Computed values

We ran r2SCAN with HSE06 band edges on Li incorporated on the Zn sublattice (Li(Zn)) in Zn4B6O13 (I-43m, #217) (at the allowed chemical potentials that minimize its formation energy) (remark: further charges may be stable) and found that its formation energy with Fermi level at valence band top (charge 0) is 1.36 eV and its formation energy with Fermi level at valence band top (charge -1) is 2.97 eV.